DFT results

Crystal, Symmetry, System, Theory, Result, experiment
Al3 Hf3 Pd2, No. 189, -1% uniaxial strain parallel to [1-100], PBEsol+DMFT, γ 11.424 mJ/(mol K²), -
Ca1 Cu1 La2, No. 99, -, DFT (r2SCAN), E_above_hull 77 meV per atom; cohesive energy (E_coh) 3.47 eV per atom; DOS at E_F 1.04 per eV per atom; γ_bare 9.84 mJ/(mol K²); mass density 5.10 g cm⁻³, -
Na2CrZrSe4, P2/m, -, DFT (r2SCAN), E_above_hull 28 meV per atom; cohesive energy (E_coh) 4.00 eV per atom; DOS at E_F 0.24 per eV per atom; γ_bare 4.48 mJ/(mol K²); mass density 4.68 g cm⁻³, -
Ni3PtN, Pm-3m, -, PBEsol+DMFT, γ 18.035 mJ/(mol K²), -
F5 O1 V3, No. 12, -, r2SCAN+U, C_V at 50 K 22.5 J/(mol K); C_V at 100 K 75.6 J/(mol K); C_V at 200 K 151.2 J/(mol K); C_V at 298 K 184.5 J/(mol K); C_V at 600 K 213.3 J/(mol K); C_V at 1000 K 220.5 J/(mol K), -
Na3 O6 Sc2 Zr1, No. 12, -, DFT (r2SCAN), E_above_hull 73 meV per atom; cohesive energy (E_coh) 5.78 eV per atom; DOS at E_F 0.33 per eV per atom; γ_bare 9.5 mJ/(mol K²); mass density 4.04 g cm⁻³, -
Ba2 Mo1 O6 Y1, No. 2, -, r2SCAN+U, phonon entropy S_ph(50 K) 24 J/(mol K); phonon entropy S_ph(100 K) 80 J/(mol K); phonon entropy S_ph(200 K) 182 J/(mol K); phonon entropy S_ph(298 K) 259 J/(mol K); phonon entropy S_ph(600 K) 416 J/(mol K); phonon entropy S_ph(1000 K) 540 J/(mol K), -
Ba2 Ga3 In1 Sn4, No. 115, -, DFT (r2SCAN), E_above_hull 41 meV per atom; cohesive energy (E_coh) 3.23 eV per atom; DOS at E_F 0.34 per eV per atom; γ_bare 8.1 mJ/(mol K²); mass density 6.29 g cm⁻³; formation enthalpy with spin-orbit coupling -0.424 eV per atom, -
Cu2 Mo1 Pd3, No. 123, -, DFT (r2SCAN), E_above_hull 21 meV per atom; cohesive energy (E_coh) 4.37 eV per atom; DOS at E_F 0.62 per eV per atom; γ_bare 8.70 mJ/(mol K²); mass density 10.87 g cm⁻³, -
C1 Ge1 Mn3, No. 140, -, DFT (r2SCAN), C_V at 50 K 15.5 J/(mol K); C_V at 100 K 52.0 J/(mol K); C_V at 200 K 89.5 J/(mol K); C_V at 298 K 104.5 J/(mol K); C_V at 600 K 118.5 J/(mol K); C_V at 1000 K 122.5 J/(mol K), -
C2 Ta1 V2, No. 166, -, PBEsol+DMFT, γ 7.660 mJ/(mol K²), -
KSrGeNbO6, F-43m, -, "a learned potential, quasi-harmonic to first order, at constant pressure, without any electrons' part, on a structure that the potential relaxed and DFT didn't", heat capacity at constant pressure at 300 K by a learned potential 196 J/(mol K), -
Se3 Ta2, No. 12, -, DFT (r2SCAN), E_above_hull 12 meV per atom; cohesive energy (E_coh) 5.56 eV per atom; DOS at E_F 0.33 per eV per atom; γ_bare 3.85 mJ/(mol K²); mass density 9.66 g cm⁻³; formation enthalpy with spin-orbit coupling -0.857 eV per atom, "Se3 Ta2 (Mo2S3 type, P21/m): density 10.04 g/cm³ (X-ray density, X-ray diffraction)"
Co3CuSe4S4, C2/m, +4.5% shear strain between [010] and [100], PBEsol+DMFT, γ 10.27 mJ/(mol K²), -
Fe, Fm-3m, "(111) surface, 11.8 Å film", PBEsol+DMFT, γ 10.72 mJ/(mol K²), -
TiCu2Zn, F-43m, -, DFT (r2SCAN), E_above_hull 60 meV per atom; cohesive energy (E_coh) 3.62 eV per atom; DOS at E_F 0.44 per eV per atom; γ_bare 4.16 mJ/(mol K²); mass density 7.64 g cm⁻³, -
La4 Pt1 S7, No. 12, -, DFT (r2SCAN), E_above_hull 113 meV per atom; cohesive energy (E_coh) 5.58 eV per atom; DOS at E_F 0.20 per eV per atom; γ_bare 5.5 mJ/(mol K²); mass density 5.41 g cm⁻³; formation enthalpy with spin-orbit coupling -2.072 eV per atom, -
Hf2 Pd5 Pt5, No. 12, -, DFT (r2SCAN), E_above_hull 19 meV per atom; cohesive energy (E_coh) 5.87 eV per atom; DOS at E_F 0.61 per eV per atom; γ_bare 17.3 mJ/(mol K²); mass density 16.42 g cm⁻³; formation enthalpy with spin-orbit coupling -0.719 eV per atom, -
ZrAl4C4, P-3m1, -, DFT (r2SCAN), E_above_hull 18 meV per atom; cohesive energy (E_coh) 6.01 eV per atom; DOS at E_F 0.14 per eV per atom; γ_bare 2.88 mJ/(mol K²); mass density 3.86 g cm⁻³, -
Nb1 Ta5, No. 164, -, PBEsol+DMFT, γ 19.098 mJ/(mol K²), -
Ga2Te2S, Cc, -, r2SCAN+rVV10, C_V at 50 K 48.0 J/(mol K); C_V at 100 K 82.5 J/(mol K); C_V at 200 K 109.5 J/(mol K); C_V at 298 K 117.0 J/(mol K); C_V at 600 K 123.0 J/(mol K); C_V at 1000 K 124.0 J/(mol K), -
Cr1 Ge1 Zr1, No. 62, -, DFT (r2SCAN), E_above_hull 22 meV per atom; cohesive energy (E_coh) 4.93 eV per atom; DOS at E_F 0.60 per eV per atom; γ_bare 4.26 mJ/(mol K²); mass density 6.93 g cm⁻³, -
Fe2 Nb3 W1, No. 123, -, PBEsol+DMFT, γ 23.550 mJ/(mol K²), -
lead sesquioxide (Pb2O3), No. 14, -, DFT (r2SCAN), C_V at 50 K 33.0 J/(mol K); C_V at 100 K 60.0 J/(mol K); C_V at 200 K 92.5 J/(mol K); C_V at 298 K 107.0 J/(mol K); C_V at 600 K 119.5 J/(mol K); C_V at 1000 K 123.0 J/(mol K), heat capacity 107.7 J/(mol K) (298.15 K)
Er1 Na1 O8 Pd6, No. 200, -, "r2SCAN, quasi-harmonic to first order, at constant pressure, with the electrons' part, if any", heat capacity at constant pressure at 300 K (r2SCAN) 325 J/(mol K), -
As3 La4 Se1, No. 13, -, r2SCAN+rVV10, E_above_hull 0.0 meV per atom; cohesive energy (E_coh) 5.59 eV per atom; DOS at E_F 0.27 per eV per atom; γ_bare 5.12 mJ/(mol K²); mass density 6.13 g cm⁻³, -
Al2 Ba1 Mg1 Zn4, No. 166, -, DFT (r2SCAN), E_above_hull 110 meV per atom; cohesive energy (E_coh) 2.24 eV per atom; DOS at E_F 0.34 per eV per atom; γ_bare 6.40 mJ/(mol K²); mass density 4.76 g cm⁻³, -
Ag1 Pd3 Si4 Y2, No. 115, -, DFT (r2SCAN), E_above_hull 66 meV per atom; cohesive energy (E_coh) 4.99 eV per atom; DOS at E_F 0.33 per eV per atom; γ_bare 7.9 mJ/(mol K²); mass density 6.84 g cm⁻³, -
magnesium zirconate (MgZrO3), No. 161, -, "r2SCAN, quasi-harmonic to first order, at constant pressure, with the electrons' part, if any", heat capacity at constant pressure at 300 K (r2SCAN) 96.5 J/(mol K), -
Bi6 Ge1 Zr10, No. 162, -, DFT (r2SCAN), E_above_hull 0.0 meV per atom; cohesive energy (E_coh) 4.93 eV per atom; DOS at E_F 0.58 per eV per atom; γ_bare 23.1 mJ/(mol K²); mass density 9.50 g cm⁻³; formation enthalpy with spin-orbit coupling -0.519 eV per atom, -
copper selenate (CuSeO4), No. 62, -, DFT (r2SCAN), C_V at 50 K 21.0 J/(mol K); C_V at 100 K 51.0 J/(mol K); C_V at 200 K 88.8 J/(mol K); C_V at 298 K 110.4 J/(mol K); C_V at 600 K 135.6 J/(mol K); C_V at 1000 K 144.0 J/(mol K), -
O4 Pd1 Sr2, No. 139, -, DFT (r2SCAN), E_above_hull 50 meV per atom; cohesive energy (E_coh) 4.74 eV per atom; DOS at E_F 0.38 per eV per atom; γ_bare 6.23 mJ/(mol K²); mass density 5.91 g cm⁻³, -